We ran r²SCAN + SOC on Ge3Te2Se in Pmmn (remark: The undoped crystal's own electrons and holes change the coefficient by 10 μV/K or more up to 10¹⁹ per cm³ at 600 K and up to 10²⁰ at 900 K, and the second set's often at heavier doping and lower temperature too. Those values hang on the gap, and on giving electrons and holes the same relaxation time. r2SCAN usually makes a gap too narrow. HSE06 gives these bands a gap of 0.44 eV) and found that its conductivity-to-relaxation-time ratio (undoped, a direction, 300 K) is 0.061 ×10¹⁸ per Ω m s, its conductivity-to-relaxation-time ratio (undoped, a direction, 600 K) is 2.0 ×10¹⁸ per Ω m s, its conductivity-to-relaxation-time ratio (undoped, a direction, 900 K) is 8.2 ×10¹⁸ per Ω m s, its relaxation-time-normalized electrical conductivity of the undoped crystal parallel to the b axis at 600 K is 1.1 ×10¹⁸ per Ω m s and its relaxation-time-normalized electrical conductivity of the undoped crystal parallel to the b axis at 900 K is 5.6 ×10¹⁸ per Ω m s. We ran r2SCAN meta-GGA on La3NiAlS7 in P6_3 and found that its compression modulus is 59 GPa. When VH2P3O10 in P2_1/c is calculated with r²SCAN+U, the B/G ratio is 1.25, the longitudinal speed of sound is 4.99 km/s, the transverse acoustic velocity is 3.10 km/s, the average speed of sound is 3.42 km/s, the Debye characteristic temperature is 449 K and the minimum lattice contribution to the thermal conductivity is 1.2 W/m·K. When Fe8Ga2AlZn in P-1 is calculated with MACE-MPA-0 (machine-learned potential), the modulus of rigidity (Hill average) is 63.77 GPa, the aggregate Young's modulus Y (VRH) is 170.6 GPa, the maximum zone-centre phonon frequency ω_max of the modelled cell is 323.8 cm-1, the mixing energy relative to Fe4GaAl and Fe4GaZn in the C2/m structure is -3.749 meV atom⁻¹, the VRH Poisson's ratio is 0.337 and the aggregate compressional wave velocity V_P is 5.889 km/s. When glassy Si19.5B12.8Zr3.2O64.5 is calculated with r²SCAN+rVV10 (remark: a learned potential made the glass), the specific heat capacity in the harmonic approximation at 500 K is 0.947 J/g·K and the specific heat capacity in the harmonic approximation at 600 K is 1.01 J/g·K. We ran r²SCAN+rVV10 shifted to the HSE06 gap on InGa2UCl8 in P2/m and found that its computed onset energy in excess of the band gap E_g is 0.06 eV, its direct absorption onset at α = 10 μm⁻¹ is 1.87 eV, its direct contribution to the absorption coefficient at 589 nm is 16 per μm and its ideal solar conversion efficiency of a 0.5 micron thick PV cell without phonon-assisted absorption is 27.7 %. When Ta4IrC2 in Cmcm is calculated with r2SCAN meta-GGA, the free-carrier plasma frequency is 3.66 eV, the rms Fermi velocity ⟨v_F²⟩^(1/2) is 3.80 ×10⁵ m/s, the product of electrical resistivity ρ and carrier mean free path λ is 15.0 ×10⁻¹⁶ Ω m², the ω_p,min is 2.95 eV, the maximum plasma frequency is 4.57 eV and the figure of merit ρλ along the optimal transport axis is 9.94 ×10⁻¹⁶ Ω m². When BiMnO(PO4) in P-1 is calculated with r²SCAN+U, the average on-site plus induced spin moment μ_s per Mn is 5 μB. When a Zn_Li center in Li3Zn2SbO6 in C2/m (4g site at (0, 0.33, 0), under growth conditions most favorable to the defect) is calculated with r²SCAN with HSE06 band edges (remark: further charges may be stable), the defect formation energy at the valence band maximum (q = +1) is -2.29 eV and the defect formation energy at the valence band maximum (q = -1) is 6.35 eV. When electrons in Sc(NH3)Br3 in P-1 is calculated with HSE06 + SOC, the (S²σ/τ)_max at T = 300 K is 6.8 ×10¹⁰ W/(m K² s) and the (S²σ/τ)_max at T = 600 K is 6.4 ×10¹⁰ W/(m K² s). We ran DFT (PBEsol) on the Li4CuNCl2 (010) surface in Immm (14.7-Å-thick slab) (remark: doubtful: the smearing may have much effect on the result) and found that its surface ionization potential is 1.8 eV. When FeRuRh2 in P4/mmm is calculated with r2SCAN meta-GGA, the C11 is 484 GPa, the C12 is 99.6 GPa, the C13 is 186 GPa, the C33 is 395 GPa, the C44 is 168 GPa and the C66 is 113 GPa. We ran r²SCAN+U on Cu6CoO8 in Fm-3m and found that its d ln μ/d ln V of the magnetic moment μ is 0.46. We ran r2SCAN meta-GGA on Zr4CuC2N in R-3m and found that its average QTAIM atomic volume of Zr is 12.5 Å3, its average QTAIM atomic volume of Cu is 21.3 Å3, its average QTAIM atomic volume of C is 14.4 Å3 and its average QTAIM atomic volume of N is 13.3 Å3. When electrons in ScCl3 in R-3 is calculated with HSE06 + SOC, the S (300 K, doping 1e+18 cm⁻³) is -800 uV/K, the S (300 K, doping 1e+19 cm⁻³) is -601 uV/K, the S (300 K, doping 1e+20 cm⁻³) is -403 uV/K and the S (300 K, doping 1e+21 cm⁻³) is -204 uV/K. We ran r²SCAN+rVV10 on GdCl2 in P6_3/mmc and found that its energy per unit area required to peel a layer from the bulk is 13.2 meV/Å² and its E_exf (no vdW term) is 1.91 meV/Å².